We ran r2SCANh on KOsF6 in R-3 and found that its conventional cell volume (hexagonal axes, 24 atoms) is 350.8 Å³.

When CeRhAs in Pnma is calculated with B3LYP, the unit-cell volume (Z = 4) is 268.6 Å³.

When BiGaHf2Ti4O16 in P-1 is calculated with r2SCAN+rVV10, the cell volume (48 atoms) is 512.2 Å³.

We ran SevenNet-l3i5 (machine-learned potential) on rutile PtO2 in P42/mnm and found that its cell volume (Z = 2) is 68.63 Å³ and its volume per atom is 11.44 Å³.

When InSb is calculated with HSE06+D3, the cell volume V (Z = 4) is 267.8 Å³ and the volume per atom is 33.48 Å³.

When hexagonal ReB2 in P63/mmc is calculated with MACE-MPA-0 (machine-learned potential), the volume of the conventional unit cell (6 atoms) is 55.55 Å³ and the volume per atom is 9.258 Å³.

When Rh3Ni2 in C2/m is calculated with r2SCAN meta-GGA, the unit-cell volume (Z = 2) is 124.9 Å³.

When LaSb2O4Br in P4/mmm is calculated with CAM-B3LYP, the volume of the unit cell is 141.8 Å³, the number of formula units Z is 1 and the volume per atom is 17.72 Å³.

We ran DFT (PBEsol) on Li3As in P63/mmc and found that its unit-cell volume (8 atoms) is 125.5 Å³.

We ran r2SCAN meta-GGA on Mn3Co4Ga in I4/mmm and found that its volume of the conventional unit cell is 182.9 Å³ and its number of formula units Z is 2.

We ran r2SCAN meta-GGA on SrNiH6 in R-3m and found that its conventional cell volume (hexagonal axes) is 224.8 Å³ and its number of formula units Z is 3.

We ran r2SCAN+rVV10 on UAsS in P4/nmm and found that its unit-cell volume (Z = 2) is 126.5 Å³ and its volume per atom is 21.09 Å³.

When V4CN3 in Pmm2 is calculated with mBEEF, the unit-cell volume is 69.05 Å³ and the number of formula units Z is 1.

We ran r2SCANh on Mg5Ti2Nb2C3O6 in P-3m1 and found that its unit cell volume (18 atoms) is 178.7 Å³ and its volume per atom is 9.930 Å³.

We ran OFR2 on dimorphite (As4S3) and found that its cell volume (28 atoms) is 749.8 Å³.

When Ca2CuSnGeAs in P63mc is calculated with r2SCAN meta-GGA, the cell volume V (Z = 2) is 277.9 Å³.

When Ag2GeS3 in Cc is calculated with PET-OMat-S (machine-learned potential), the unit-cell volume is 548.4 Å³, the number of atoms in the cell is 24 and the volume per atom is 22.85 Å³.

When cubic antiperovskite Rb3OBr is calculated with r2SCAN+rVV10, the unit-cell volume (Z = 1) is 159.8 Å³ and the volume per atom is 31.95 Å³.

We ran r2SCAN meta-GGA on PtGeSe in Pca21 and found that its unit cell volume (Z = 4) is 222.8 Å³.

When TiPt4 in R-3m is calculated with EAM (force field), the unit cell volume (hexagonal axes) is 231.2 Å³ and the number of atoms in the cell is 15.

We ran PET-OMAD-S (machine-learned potential) on BaSeO4 in I41/amd and found that its cell volume V is 421.4 Å³ and its number of atoms in the cell is 24.

We ran r2SCAN+D4 on Bi10Se3 in R-3m and found that its unit cell volume (hexagonal axes) is 1296 Å³ and its number of formula units Z is 3.

When GeSi5 in I-4m2 is calculated with GFN1-xTB (tight binding), the volume of the unit cell is 268.1 Å³, the number of formula units Z is 2 and the volume per atom is 22.34 Å³.

We ran r2SCAN meta-GGA on TiCoP in Pnma and found that its cell volume (12 atoms) is 143.9 Å³.